When Ga₄HgP₄Se (R3m, rhombohedral) is calculated with DFT-r2SCAN, the refractive indices for light polarised (across c) is 3.092 and the refractive indices for light polarised (along c) is 3.200.